| Formula | Space group | Functional | Volume [Å³ per atom] |
|---|---|---|---|
| Ba2NBr | R-3m | SevenNet-l3i5 (machine-learned potential) | 30.3 |